When YVO4 (I41/amd) is measured, the linear thermal expansion coefficient is 7.3 10⁻⁶/K and the heat capacity is 104 J/(mol K) (single crystal, 300 K). YVO4 (yttrium vanadate) (space group P4/nbm) was studied in PET-OMAD-S (machine-learned potential), where its lowest optical phonon at the zone centre (negative if imaginary) equals 121.8 cm⁻¹, its mean linear thermal expansion coefficient at 300 K equals 6.956 10⁻⁶/K, its mean Grüneisen parameter at 300 K equals 1.129, its heat capacity at constant pressure at 300 K equals 113.16 J/(mol K) and its entropy at 298.15 K equals 110.22 J/(mol K).
Within DFT-r2SCAN, anti-Ruddlesden–Popper Ca4As2O (space group I4/mmm) is found to have a lowest optical phonon at the zone centre (negative if imaginary) of 106.9 cm⁻¹, a mean linear thermal expansion coefficient at 300 K of 15.20 10⁻⁶/K, a thermal expansion coefficient across the c axis at 300 K of 9.201 10⁻⁶/K, a thermal expansion coefficient along the c axis at 300 K of 27.21 10⁻⁶/K, a mean Grüneisen parameter at 300 K of 1.700 and a heat capacity at constant pressure at 300 K of 164.15 J/(mol K).
PdCu2Al (space group P4/mmm) was studied in DFT-PBEsol, where its lowest optical phonon at the zone centre (negative if imaginary) equals 141.4 cm⁻¹, its mean linear thermal expansion coefficient at 300 K equals 13.04 10⁻⁶/K, its mean Grüneisen parameter at 300 K equals 2.122, its heat capacity at constant pressure at 300 K equals 96.52 J/(mol K) and its entropy at 298.15 K equals 126.68 J/(mol K).
Within DFT-PBEsol, SbNO (space group I212121) is found to have a lowest optical phonon at the zone centre (negative if imaginary) of 138.4 cm⁻¹, a heat capacity at constant pressure at 300 K of 56.34 J/(mol K) and an entropy at 298.15 K of 72.06 J/(mol K).
VSi (space group P213) was studied in PET-OMAD-S (machine-learned potential), where its lowest optical phonon at the zone centre (negative if imaginary) equals 162.7 cm⁻¹, its mean linear thermal expansion coefficient at 300 K equals 7.307 10⁻⁶/K, its mean Grüneisen parameter at 300 K equals 1.417, its heat capacity at constant pressure at 300 K equals 43.34 J/(mol K) and its entropy at 298.15 K equals 44.56 J/(mol K).
CSi5 (space group Imm2) was studied in DFT-PBEsol, where its lowest optical phonon at the zone centre (negative if imaginary) equals 117.9 cm⁻¹, its mean linear thermal expansion coefficient at 300 K equals 1.957 10⁻⁶/K, its mean Grüneisen parameter at 300 K equals 0.354, its heat capacity at constant pressure at 300 K equals 112.08 J/(mol K) and its entropy at 298.15 K equals 103.20 J/(mol K).
Within DFT-PBEsol, Ti3Ga (space group Pm-3n) is found to have a lowest optical phonon at the zone centre (negative if imaginary) of 141.5 cm⁻¹, a mean linear thermal expansion coefficient at 300 K of 9.857 10⁻⁶/K, a mean Grüneisen parameter at 300 K of 1.467, a heat capacity at constant pressure at 300 K of 97.56 J/(mol K) and an entropy at 298.15 K of 120.28 J/(mol K).
AuCu2 (space group Immm) was studied in PET-OMAD-S (machine-learned potential), where its lowest optical phonon at the zone centre (negative if imaginary) equals 117.5 cm⁻¹, its mean linear thermal expansion coefficient at 300 K equals 15.22 10⁻⁶/K, its mean Grüneisen parameter at 300 K equals 2.334, its heat capacity at constant pressure at 300 K equals 74.19 J/(mol K) and its entropy at 298.15 K equals 113.40 J/(mol K).
ordered Sn0.125Si0.875 (space group Amm2) was studied in DFT-PBEsol, where its lowest optical phonon at the zone centre (negative if imaginary) equals 56.06 cm⁻¹, its mean linear thermal expansion coefficient at 300 K equals 2.704 10⁻⁶/K, its mean Grüneisen parameter at 300 K equals 0.426, its heat capacity at constant pressure at 300 K equals 20.72 J/(mol K) and its entropy at 298.15 K equals 22.70 J/(mol K).
HgInPSe (space group R3m) was studied in DFT-PBEsol, where its lowest optical phonon at the zone centre (negative if imaginary) equals 30.84 cm⁻¹, its mean linear thermal expansion coefficient at 300 K equals 4.715 10⁻⁶/K, its mean Grüneisen parameter at 300 K equals 0.571, its heat capacity at constant pressure at 300 K equals 94.04 J/(mol K) and its entropy at 298.15 K equals 162.32 J/(mol K).
Within DFT-r2SCAN, Ti3Pd (space group Pm-3n) is found to have a lowest optical phonon at the zone centre (negative if imaginary) of 136.2 cm⁻¹, a mean linear thermal expansion coefficient at 300 K of 9.618 10⁻⁶/K, a mean Grüneisen parameter at 300 K of 1.690, a heat capacity at constant pressure at 300 K of 98.36 J/(mol K) and an entropy at 298.15 K of 128.76 J/(mol K).
Within DFT-r2SCAN, InVO4 (space group Cmcm) is found to have a lowest optical phonon at the zone centre (negative if imaginary) of 107.6 cm⁻¹, a mean linear thermal expansion coefficient at 300 K of 4.727 10⁻⁶/K, a mean Grüneisen parameter at 300 K of 0.506, a heat capacity at constant pressure at 300 K of 110.04 J/(mol K) and an entropy at 298.15 K of 114.18 J/(mol K).